DFT results

Q: What does r2SCAN give for rock-salt ScSb in Fm-3m?
A: The highest phonon energy is 30 meV.

Q: What does r2SCAN give for tetragonal Au2InTb2 in P4/mbm, tetragonal?
A: The highest phonon energy is 18 meV.

Q: What does r2SCAN give for hexagonal Al9Ni2Sr in P6/mmm, hexagonal?
A: The highest phonon energy is 58 meV.

Task: estimate the r2SCAN result for rhombohedral As4La8PS3 in R-3m, rhombohedral.
Answer: highest phonon energy 30 meV

Task: estimate the r2SCAN result for hexagonal Bi2CoHf6 in P-62m, hexagonal.
Answer: highest phonon energy 27 meV

Q: What does r2SCAN give for SrGaGe in P63/mmc?
A: The highest phonon energy is 30 meV.

Q: What does PBEsol on HSE06 bands+SOC give for hole carriers in cubic ordered Cd0.25Zn0.75Te in P-43m, cubic?
A: The highest phonon energy is 25 meV.